Calculated properties

Ca2SnS2O2 [Pbam, orthorhombic] was studied in MACE-MPA-0 (machine-learned potential), where its conventional cell volume equals 260.4 Å³ and its number of atoms in the cell equals 14.
Within SevenNet-0 (machine-learned potential), η-AuSn4 [Ccce, orthorhombic] is found to have a conventional cell volume of 529.8 Å³ and a number of formula units Z of 4.
SrPtCuGa2 [P4/nmm, tetragonal] was studied in DFT (r2SCAN), where its conventional cell volume equals 193.4 Å³ and its number of formula units Z equals 2.
Within DFT-PBE, titanium nitride (TiN) is found to have a conventional cell volume (8 atoms) of 76.67 Å³ and a volume per atom of 9.584 Å³.
TiTaO4 [P-4m2, tetragonal] was studied in PET-OMat-S (machine-learned potential), where its conventional cell volume equals 62.42 Å³ and its number of formula units Z equals 1.
Sr4Se3Te [Pmmm] was studied in DFT (r2SCAN), where its conventional cell volume equals 261.5 Å³, its number of atoms in the cell equals 8 and its volume per atom equals 32.69 Å³.
In2GaP3 [Cmc21, orthorhombic] was studied in DFT (r2SCAN), where its conventional cell volume (Z = 4) equals 571.9 Å³.
Li2Mn3VO8 [Cmc21] was studied in PBE+U, where its conventional cell volume (56 atoms) equals 577.9 Å³.
La3CeCu2O8 [Amm2, orthorhombic] was studied in DFT (r2SCAN), where its conventional cell volume (Z = 2) equals 390.3 Å³.
Within SevenNet-l3i5 (machine-learned potential), CdHgZnS3 [Imm2, orthorhombic] is found to have a conventional cell volume (Z = 2) of 292.3 Å³.
PdAu14As [Amm2, orthorhombic] was studied in DFT (r2SCAN), where its conventional cell volume (Z = 2) equals 558.4 Å³ and its volume per atom equals 17.45 Å³.
CoRu7 [Fm-3m, cubic] was studied in SevenNet-0 (machine-learned potential), where its conventional cell volume equals 437.1 Å³ and its number of atoms in the cell equals 32.
CaGeS2O8 [R-3m, rhombohedral] was studied in DFT-PBEsol, where its conventional cell volume (hexagonal axes) equals 438.8 Å³ and its number of atoms in the cell equals 36.
Within MACE-MPA-0 (machine-learned potential), Sc2TiGaC [P4/mmm, tetragonal] is found to have a conventional cell volume (Z = 1) of 83.36 Å³.
Within PBE+D3(BJ), tin tetrachloride (SnCl4) [P2/c, monoclinic] is found to have a conventional cell volume (10 atoms) of 272.1 Å³.
BeAg2I3Br [Cm] was studied in DFT-PBEsol, where its conventional cell volume (14 atoms) equals 450.6 Å³ and its volume per atom equals 32.19 Å³.